DFT results

With r2SCAN+rVV10, we obtain for CuAlSnSe4 (space group I-4, #82) an atomic volume of 24.6 A^3/atom.
With DFT-r2SCAN, we obtain for K3Sc2US6 (space group C2/m, #12) an atomic volume of 24.6 A^3/atom.
Calculations on γ-titanium monoaluminide (space group P4/mmm, #123) (+1% uniaxial strain along [001]) with DFT-r2SCAN yield an atomic volume of 16.1 A^3/atom.
Calculations on Fe4Nb2O9 (space group Cc, #9) with r2SCAN+U yield an atomic volume of 11.3 A^3/atom.
With SevenNet-0 (machine-learned potential), we obtain for La2Pt2In (space group P4/mbm) an atomic volume of 25.1 A^3/atom.
Calculations on AgNiSn (space group F-43m, #216) with DFT-PBEsol yield an atomic volume of 17.8 A^3/atom.
Calculations on Ba2Sr5Ca4 (space group C2/m, #12) with DFT-r2SCAN yield an atomic volume of 52.5 A^3/atom.
Calculations on LaRhPtSi2 (space group P4/nmm) with DFT-PBEsol yield an atomic volume of 17.5 A^3/atom.